DFT results

NbSiP in P4/nmm (+1.5% shear strain between [001] and [110]) was studied in HSE06 hybrid DFT (remark: without LO-TO splitting), where its highest zone-center phonon frequency equals 475 cm-1. CaGeO<sub>3</sub> perovskite in Pnma (+1% uniaxial strain along [001], other dimensions held) was studied in r2SCAN+D3(BJ) (remark: without LO-TO splitting), where its highest zone-center phonon frequency equals 795 cm-1.